crystal, space group, case, functional, remark, result
Mg3ZrIr4, P4/mmm, -, PBEsol+SOC, doubtful: it includes the strain energy of another functional's geometry, formation energy per atom -0.5 eV per atom
RbSrIrH6, F-43m, fixed CsSrIrH6 cell, HSE12, -, calculated band gap 4.8 eV
CuInTiS3, Cmcm, -, DFT-r2SCAN, -, electronic density of states at the Fermi level N(EF) 0.028 per eV per atom
Ta2WO6, P42/mnm, -, r2SCAN+U, -, rigidity modulus 98.6 GPa; Young's modulus (Y) 260 GPa; lateral contraction ratio ν 0.32; density 9.98 g cm⁻³; bulk modulus B 237 GPa; elastic anisotropy (universal index) 2.5
Li2O, Pnma, "Na on Li's site, site 4c at 0.01 0.25 0.16, in the growth that favours it most", r2SCAN with HSE06 band edges, -, midgap formation energy 0.44 eV
LaYN2, P4/mmm, -, DFT-r2SCAN, -, enthalpy of mixing ΔH_mix from the Fm-3m end members LaN and YN 95.39 meV per atom
Sm2RuGe2, C2/m, -, DFT-r2SCAN, -, electronic density of states at the Fermi level N(EF) 0.56 per eV per atom
Ta2V2Si4As3P, I4mm, -, MS1, -, formation energy per atom -0.4 eV per atom
Fe5Sb(PO4)6, P1, -, r2SCAN+U, -, "hydrostatic pressure coefficient of the energy gap -15.6 meV/GPa; calculated slope of Eg versus the natural logarithm of volume 2.16 eV; calculated rate of change of the minimum vertical gap with the natural logarithm of volume 3.25 eV; normalized volume derivative of the magnetic moment, (V/M)(dM/dV) 0.04; bulk modulus B 139 GPa"
NaSbP2S6, P21/c, -, DFT-r2SCAN, -, E_above_hull 0.0 meV per atom; cohesive energy Ec 3.34 eV per atom; density 2.86 g cm⁻³; SOC-corrected formation energy -0.526 eV per atom
C4H5F2NO2, P21/c, -, r2SCAN+rVV10, -, "nitrogen 2p occupation number per atom 3.8; nitrogen 2p band centre (filled states only, valence band top at zero) -4.62 eV; fluorine 2p occupation number per atom 5.3; fluorine 2p band centre (filled states only, valence band top at zero) -4.93 eV"
V5Ga2C3, R-3m, -, DFT-r2SCAN, -, compression modulus 204 GPa
AlYSn2, I4/mmm, on the lattice of MgYSn2, DFT-PBEsol, -, wavenumber of the lowest-lying optical phonon at the Brillouin zone centre (negative if imaginary) 73.14 cm^-1; ρph(300 K) in the ab plane 17.18 uOhm cm; phonon resistivity ρph parallel to c at room temperature 24.34 uOhm cm; electron-phonon mass enhancement parameter λ 0.511; average distance an electron travels between collisions at room temperature 7.900 nm
C15H16ClN3O4, P-1, -, r2SCAN+rVV10, -, me* (DOS) 16 m_e; 300 K effective density of conduction-band states NC 1.6e+21 cm^-3; CB1–CB2 separation 0.11 eV; effective hole mass 9.9 m_e; hole density-of-states effective mass 7.6 m_e; VB effective density of states at room temperature 5.3e+20 cm^-3
La2Zr2O7, C2/m, "nitrogen-for-oxygen substitution, Wyckoff 4i, x = 0.44, y = 0, z = 0.72, growth conditions giving the defect its lowest formation energy", r2SCAN with HSE06 band edges, -, "formation energy (charge +2, Fermi level at VBM) -0.80 eV; formation energy (charge 0, Fermi level at VBM) 2.31 eV; formation energy (charge -1, Fermi level at VBM) 4.37 eV"
K2BaBi2, R-3m, -, r2SCAN+rVV10, -, magnetic moment per atom 0.0 μB per atom